Within r²SCAN+U, ZnMn3Fe2O8 in Imm2 is found to have a unit-cell volume (Z = 2) of 307.2 Å³.
orthorhombic IrPtSi₂ in Pmn2₁ was studied in PET-OMat-S (machine-learned potential), where its unit-cell volume equals 119.1 Å³ and its number of formula units Z equals 2.
In2AlAsSb2 in P3m1 was studied in PET-OMAD-S (machine-learned potential), where its unit-cell volume (6 atoms) equals 182.9 Å³.
Within SevenNet-0 (machine-learned potential), orthorhombic BaGeNi in Pnma is found to have a unit-cell volume of 317.0 Å³, a number of formula units Z of 4 and a volume per atom of 26.42 Å³.
tetragonal Cl₂CrCs₂F₄ in I4/mmm was studied in r²SCAN+U+rVV10, where its unit-cell volume (Z = 2) equals 392.2 Å³.
tetragonal Mg₄SbSn in P4/mmm was studied in PET-OMat-S (machine-learned potential), where its unit-cell volume (6 atoms) equals 162.8 Å³.
Within DFT (r2SCAN), monoclinic AgAs₄Ho₄Pd₃ in Pm is found to have a unit-cell volume of 231.2 Å³, a number of formula units Z of 1 and a volume per atom of 19.27 Å³.
La3Ni2Ge3 in R-3m was studied in DFT (r2SCAN), where its unit-cell volume (hexagonal axes) equals 563.3 Å³ and its number of atoms in the cell equals 24.
monoclinic As₂Ca₂Rh₃ in C2/m was studied in DFT (r2SCAN), where its unit-cell volume equals 260.1 Å³ and its number of formula units Z equals 2.
rhombohedral Cd₂Se₅Zn₃ in R3m was studied in DFT (r2SCAN), where its unit-cell volume (hexagonal axes) equals 752.3 Å³ and its number of atoms in the cell equals 30.
Within r²SCAN+rVV10, triclinic Ga₃InS₆ in P1 is found to have a unit-cell volume of 446.4 Å³ and a number of formula units Z of 2.
Within DFT-PBEsol, monoclinic InSn in P2₁/m is found to have a unit-cell volume of 104.3 Å³ and a number of formula units Z of 2.